r2SCAN+rVV10 with HSE06 band edges gives a monoclinic ScAl₃N₄ (010) [wurtzite (11-20)]/orthorhombic lanthanum yttrium oxide (110) stack a valence band discontinuity ΔEv (positive if higher in ScAl₃N₄) of 0.71 eV and a conduction band discontinuity ΔEc (positive if higher in ScAl₃N₄) of -0.61 eV.